| Compound | Space group | Case | Functional | Remark | Substitution energy [eV] |
|---|---|---|---|---|---|
| AgZnPS₄ | I4̄, No. 82 | arsenic substituting for phosphorus (As_P), 1 out of 5 | HSE | doubtful: it includes the strain energy of another functional's geometry | 1.01 |
| cubic antiperovskite Ca₃SiO | - | phosphorus substituting for silicon (P_Si), 1 out of 7 | PET-OMAD-S (machine-learned potential) | - | -0.86 |
| In4Ga4P7As | Cm | Pb substituting for In (site 1 of 4), 1 in 12 | r²SCAN+rVV10 | doubtful | 1.88 |
| Zn7Al | Fm-3m | Si substituting for Al, 1 in 4 | LDA | doubtful: it includes the strain energy of another functional's geometry | 0.55 |
| Zr₄CN₃ | P4/mmm, No. 123 | boron substituting for carbon (B_C), 1 out of 4 | HSE | - | 0.85 |
| SrY₂O₄ (strontium yttrium oxide) | Cmcm, No. 63 | calcium substituting for strontium (Ca_Sr), 1 out of 4 | r²SCAN+D3(BJ) | doubtful: it includes the strain energy of another functional's geometry | -0.05 |
| antiperovskite Sc₃InN | - | lead substituting for indium (Pb_In), 1 out of 7 | HSE | doubtful: it includes the strain energy of another functional's geometry | 0.39 |
| In₅Ga₃P₈ | P1, No. 1 | lead substituting for indium (Pb_In) (site 1 of 5), 1 out of 10 | r²SCAN+rVV10 | - | 1.86 |
| Rb₂CdSnCl₆ | R3̄, No. 148 | barium substituting for rubidium (Ba_Rb), 1 out of 8 | r²SCAN | doubtful | -0.75 |
| A15 V₃Pt | Pm3̄n, No. 223 | tantalum substituting for vanadium (Ta_V), 1 out of 24 | HSE | doubtful: it includes the strain energy of another functional's geometry | 0.15 |
| SrRh₆Ge₃Si | P6̄m2, No. 187 | antimony substituting for silicon (Sb_Si), 1 out of 6 | GGA-PBEsol | - | 1.68 |
| La5Si2Sb | Fmmm | Ge substituting for Si, 1 in 8 | HSE | doubtful: this method may have relaxed the cell to another structure than the given one | -0.44 |
| Ruddlesden-Popper strontium orthotitanate | I4/mmm, No. 139 | ruthenium substituting for titanium (Ru_Ti), 1 out of 5 | MS0 | doubtful: it includes the strain energy of another functional's geometry | 6.75 |
| Sn₂GeSi₃N₈ | Cm, No. 8 | carbon substituting for nitrogen (C_N) (site 1 of 6), 1 out of 16 | r²SCAN | - | 3.28 |
| K3ScTa2O9 | P-3m1 | W substituting for Ta, 1 in 6 | GGA-PBEsol | - | 0.13 |
| RuZnSn4 | I4/mcm | Cu substituting for Ru, 1 in 4 | GGA-PBEsol | doubtful | 1.99 |